{"compound": "orthorhombic Hf1 S5 Y2", "space_group": "#62", "method": "DFT (r2SCAN)", "50 K vibrational entropy [J/(mol K)]": 17.6, "100 K vibrational entropy [J/(mol K)]": 66.4, "200 K vibrational entropy [J/(mol K)]": 161.6, "298 K vibrational entropy [J/(mol K)]": 230.4, "600 K vibrational entropy [J/(mol K)]": 363.2, "1000 K vibrational entropy [J/(mol K)]": 464.0}
{"compound": "monoclinic Al1 Cd11 P1 Te15 Zn4", "space_group": "#8", "system": "element: P", "method": "r²SCAN, harmonic", "ω_upper/ω_lower of the lowest phonon gap (r2SCAN, 1 if none)": 1.55, "zero-point energy (ZPE) calculated with r2SCAN [meV atom⁻¹]": 21.5, "harmonic vibrational entropy at 298 K from r2SCAN [J/(mol K)]": 1430, "phosphorus phonon band centre ω_av (r2SCAN) [cm-1]": 286, "mean force constant of P (r2SCAN) [N/m]": 163, "one-dimensional root-mean-square displacement of phosphorus at 0 K from r2SCAN [Å]": 0.0527}
{"compound": "orthorhombic Mo3 Si2 V3", "space_group": "#25", "method": "DFT (r2SCAN)", "E_hull [meV atom⁻¹]": 30, "cohesive energy E_c [eV atom⁻¹]": 5.52, "density of states at the Fermi level [per eV per atom]": 0.37, "bare linear specific-heat coefficient γ_b [mJ/(mol K²)]": 7.04, "mass density [g cm⁻³]": 7.54}
{"compound": "GaZnInSnOx glass (Ga:Zn:In:Sn = 66:18:8:8)", "method": "r²SCAN+rVV10", "remark": "a learned potential made the glass", "vibrational entropy S_vib at 300 K [k_B per atom]": 2.43, "zero-point energy [meV atom⁻¹]": 68.2}